Q: What does a fit to the RPA's screening (on r²SCAN's bands) give for Al5As3Se3 (space group Pmm2, no. 25)?
A: The range-separation parameter is 1.17 Å⁻¹.

Task: estimate the a fit to the RPA's screening (on r²SCAN's bands) result for BiAlTeO6 (space group P312).
Answer: range-separation parameter 1.38 Å⁻¹